the Boltzmann equation for a metal (r²SCAN, scaled by Ziman's formula, with PBEsol's spin-orbit correction) gives TaNb2B2 (space group P4/mbm) a phonon-limited resistivity at 77 K by Ziman's formula in r2SCAN, with any correction for spin-orbit coupling of 0.77 μΩ cm. the Boltzmann equation for a metal (r²SCAN, scaled by Ziman's formula, with PBEsol's spin-orbit correction) gives KIn5Te6 (space group P-3m1) (spin-orbit: if heavy) a phonon-limited resistivity at 77 K by Ziman's formula in r2SCAN, with any correction for spin-orbit coupling of 12.70 μΩ cm.